Within r2SCAN, alpha-NbPt3 is found to have an energy above the convex hull of 0.0 meV/atom, a cohesive energy of 6.59 eV/atom, a Fermi-level density of states of 0.56 per eV per atom, a γ_bare of 5.28 mJ/(mol K²), a ρ of 18 g cm⁻³ and a formation energy with SOC of -0.702 eV/atom.